First-principles data

With Boltzmann equation in PBEsol, we obtain for chalcopyrite ZnSiAs2 [I-42d] (temperature: 300, grain: 20) a directionally averaged lattice thermal conductivity κ_l at 300 K from the phonon BTE with PBEsol force constants of 19.24 W/(m K), a lattice thermal conductivity along the least conductive direction at 300 K (BTE, PBEsol) of 17.48 W/(m K), a κ_L,max/κ_L,min at 300 K from the PBEsol phonon BTE of 1.15, a mean relative phonon linewidth at 300 K (BTE, PBEsol) of 0.52 %, a ratio of off-diagonal to total phonon thermal conductivity at 300 K in a PBEsol BTE calculation of 0.83 % and an average lattice thermal conductivity for a grain size of 20 nm at 300 K (BTE, PBEsol) of 3.52 W/(m K). When it is measured, the thermal conductivity is 0.14 W/(cm K) (300 K).